Calculated properties

Pnma MoO3(100) on R-3m KDyS2(10-14) by r2SCAN+rVV10 with HSE06 band edges (remark: 4f levels left out) -> valence offset (film less substrate) -2.42 eV, conduction offset (film less substrate) -2.37 eV
SrCaB5O9Cl·H2O [P1], at T = 300 K by DFT-r2SCAN -> cubic forces at classical thermal displacements percent of harmonic 12, four phonon percent of heat carrying phonons scattering 20
Co2ZrGe2 [Fmmm] by SCAN -> theoretical band gap 0.00 eV
HfTiAs2 [P-3m1] by DFT-r2SCAN -> states at Fermi level with spin-orbit coupling 0.37 per eV per atom